Formula, Space group, Theory, Energy above hull [meV/atom], Cohesive energy [eV/atom], Density [g/cm³], Formation energy with spin-orbit coupling [eV/atom]
CsAuSiS3, C2/m, r2SCAN+rVV10, 0.0, 4.03, 4.49, -0.919